Simulation summary

HSE06 with spin–orbit coupling predicts that the interface of Zn<sub>0.4375</sub>Cd<sub>0.5625</sub>S<sub>0.75</sub>Te<sub>0.25</sub> with In<sub>0.4375</sub>Ga<sub>0.5625</sub>As<sub>0.8125</sub>Sb<sub>0.1875</sub> on InP(110) has a hole barrier from the first layer into the second of -0.928 eV, a calculated first layer's gap of 1.593 eV and a calculated second layer's gap of 0.523 eV.
r2SCAN+U gives Cu<sub>2</sub>Te<sub>2</sub>O<sub>5</sub>Br<sub>2</sub> in P-4 an electrons per atom (filled shells, Br 4p) of 5.5, a band centre from the valence band top (filled shells, Br 4p) of -1.31 eV, an electrons per atom (filled shells, O 2p) of 5.0 and a band centre from the valence band top (filled shells, O 2p) of -3.58 eV.
r2SCAN with HSE06 band edges gives a largely disordered Ag<sub>3</sub>Tl/amorphous HfO<sub>2</sub> gate stack (remark: a learned potential made the glass; doubtful) a hole barrier of 3.928 eV.
r²SCAN predicts that Pd<sub>2</sub>Ni<sub>2</sub>TiZrHfAs<sub>4</sub> in Pm has a states at Fermi level with spin-orbit coupling of 0.12 per eV per atom.